formula, symmetry, case, theory, remark, highest spin moment of any atom [Bohr magnetons]
sinoite (Si2N2O), -, "W dopant on a Si site, 1 of 24 replaced", DFT (r2SCAN), doubtful: two programs disagree under PBEsol, 0.880
tetragonal K3NiO2, P42/mnm, -, N12-SX, -, 0.862
monoclinic Ca2RuAu3O6, C2/m, -, hybrid DFT (HSE06), -, 2.167
Sr2H2BrI, P4mm, "Te substituting for I, 1 in 8", MGGAC, "doubtful: differences from other cells or methods may come from unequal k-meshes, smearings or other settings", 0.412